Calculated properties

We ran HSE06 hybrid DFT on cubic Ca3CdO4 (#221) and found that its calculated Eg (direct) is 3.47 eV and its calculated Eg^SOC is 2.62 eV.
When Ta5Ni (C2/m) is calculated with r2SCAN meta-GGA, the Drude plasma energy ħΩ_p is 4.75 eV, the Fermi velocity vF (rms) is 4.33 ×10⁵ m/s, the ρ0 × λ is 10.3 ×10⁻¹⁶ Ω m², the plasma frequency along the direction where it is lowest is 3.63 eV, the largest principal value of ωp is 5.31 eV and the best-axis ρλ is 8.25 ×10⁻¹⁶ Ω m².
We ran r2SCAN + spin-orbit coupling on rhombohedral CrTi3Te6 (#148) and found that its chromium orbital moment m_orb for S ∥ a is 0.034 μ_B.
We ran PET-MAD-S 1.6 (machine-learned potential) on trigonal ordered Zr0.75Ti0.25Sb0.5As0.5 (#164) (P3m1 configuration, 5% heteroatomic pairs) (remark: doubtful: a label or description may not fit the structure that was computed) and found that its energy relative to the P3m1 ordering with 20% unlike pairs is 3.020 meV atom⁻¹.
We ran r2SCAN with HSE06 band edges on Ag-site Sr in orthorhombic AgZnPS4 (#33) (Δμ at the growth limit of lowest defect ΔHf) and found that its formation energy with the Fermi level at midgap is 2.09 eV.
We ran r2SCAN meta-GGA on KMgPO4·H2O (Pmn21) and found that its most intense Raman peak is 109 1/cm, its area % of the strongest Raman peak is 29, its Raman efficiency (strongest line) is 130 ×10⁻⁹ per cm per sr, its sum of the scattering efficiencies of all Raman lines is 430 ×10⁻⁹ per cm per sr and its average electronic dielectric constant is 2.43.
When tetragonal RhAuIn4 (#123) is calculated with r2SCAN meta-GGA, the elastic shear modulus is 27.7 GPa, the Young modulus is 75.3 GPa, the Poisson ratio is 0.36, the mass per unit volume is 9.44 g/cm³, the inverse volume compressibility is 90.4 GPa and the elastic anisotropy (universal index) is 0.02.
When CO2 (R-3c) (at 1 GPa) is calculated with rVV10, the me* is 0.71 m₀.
When C9H10Br2N2O3 (P-1) is calculated with r2SCAN+rVV10, the distance to the convex hull is 271 meV atom⁻¹, the energy of cohesion is 4.67 eV per atom and the mass per unit volume is 2.07 g/cm³.
When rhombohedral Ni3Se8 (#148) is calculated with HSE06 hybrid DFT, the calculated bandgap energy is 0.00 eV.
We ran PET-OMat-S (machine-learned potential) on neutral antisite Al on the Hf sublattice in rhombohedral Hf2RuAl3 (#166) (supercell size: 24 atoms, reference: pure elements) and found that its formation enthalpy is 0.77 eV.
We ran HSE06 hybrid DFT on orthorhombic zinc selenate (#31) and found that its calculated Eg (direct) is 4.62 eV and its calculated Eg^SOC is 4.53 eV.
We ran r2SCAN meta-GGA on monoclinic NaBaBO3 (#12) and found that its me* is 0.58 m₀.
We ran r2SCAN meta-GGA on triclinic BaIrO4 (#2) and found that its K/μ is 2.85, its longitudinal wave velocity is 3.84 km/s, its transverse wave speed cT is 1.88 km/s, its vm is 2.11 km/s, its Debye temperature TD is 247 K and its theoretical minimum κL is 0.65 W/(m·K).
We ran PBEsol+D3(BJ) on cubic Cs2PdH6 (#225) (pressure: 3 GPa) and found that its lowest zone-center optical phonon frequency (negative if imaginary) is 74.80 1/cm, its average ε∞ is 3.341, its static refractive index n(0) averaged over directions is 1.828 and its birefringence (ne − no) is 0.000.
We ran r2SCAN meta-GGA on Sc3RhIn3Sn2 (P-62m) and found that its calculated Eg^SOC is 0.00 eV.
When RbCuMnTe2 (I-4m2) is calculated with r2SCAN+rVV10, the distance to the convex hull is 0.0 meV atom⁻¹, the energy of cohesion is 3.41 eV per atom, the mass per unit volume is 5.44 g/cm³ and the SOC-corrected formation energy is -0.718 eV per atom.
We ran r2SCAN+U on monoclinic AgNiF6 (#14) and found that its lattice vibrational free energy at 50 K is 52 meV atom⁻¹, its lattice vibrational free energy at 100 K is 50 meV atom⁻¹, its lattice vibrational free energy at 200 K is 39 meV atom⁻¹, its lattice vibrational free energy at 298 K is 19 meV atom⁻¹, its lattice vibrational free energy at 600 K is -81 meV atom⁻¹ and its lattice vibrational free energy at 1000 K is -270 meV atom⁻¹.
We ran r2SCAN+rVV10 on monoclinic Y6Si2BiSe3 (#12) and found that its imaginary part of the interband dielectric function at 3 eV is 9.2 and its imaginary part of the interband dielectric function at 5 eV is 7.7.
When monoclinic Zr3Cu4Al2 (#12) is calculated with r2SCAN meta-GGA, the mean net atomic charge of Zr from Bader analysis is 1.45 e, the mean net atomic charge of Cu from Bader analysis is -1.37 e and the mean net atomic charge of Al from Bader analysis is 0.55 e.
When H in an interstitial position in NASICON-type SrZr4(PO4)6 (Δμ at the growth limit of lowest defect ΔHf) is calculated with r2SCAN with HSE06 band edges, the E_form at the VBM (q = +1) is -2.23 eV, the E_form at the VBM (q = 0) is 3.12 eV and the E_form at the VBM (q = -1) is 7.03 eV.
We ran GGA-PBEsol on tetragonal PtZnAu2 (#139) and found that its density of states N(E) averaged over approximately EF ± 0.4 eV is 0.326 states/eV per atom, its shear modulus (VRH average) is 43.54 GPa, its Hill-averaged Young's modulus is 120.5 GPa, its maximum phonon frequency at Γ (simulation cell) is 174.9 1/cm, its Voigt-Reuss-Hill Poisson ratio ν_VRH is 0.384 and its speed of sound (longitudinal, polycrystalline) is 3.660 km/s.
We ran r2SCAN+U on trigonal KCaUCl6 (#163) and found that its enthalpy of formation is -2.41 eV per atom.
When Ge-site Co in L12 Mn3Ge (#221) (substituted fraction x = 1/8) is calculated with rMS-RPBEl, the density of states N(E) averaged over approximately EF ± 0.4 eV is 0.926 states/eV per atom, the spin polarization near the Fermi level is -23.66 %, the total magnetic moment per cell is 74.87 μ_B and the largest local spin magnetic moment μ_spin is 3.099 μ_B.